- Sc3TiCu2 (P4mm): DFT-r2SCAN perceptual lightness L* 76, CIELAB a* 3, CIELAB b* (+ yellow, − blue) 8, chroma in the CIE L*a*b* colour space 9
- Sr2AgF6 (Cmce, no. 64): DFT-r2SCAN average frequency weighted by the Ag partial VDOS 147 cm^-1, average frequency weighted by the Sr partial VDOS 147 cm^-1, average frequency weighted by the F partial VDOS 253 cm^-1
- LiGa(NH2)4 (P21): r2SCAN with spin–orbit coupling valence-band spin splitting 0.00 meV, spin splitting of the conduction band 0.00 meV
- Y3Se2 (R-3c, no. 167), (10-11) face, 14.2 Å film: DFT-PBEsol average nearest-neighbor distance 2.751 Å, slab thickness d between the centres of the outermost atoms 12.95 Å, shortest interatomic contact 2.703 Å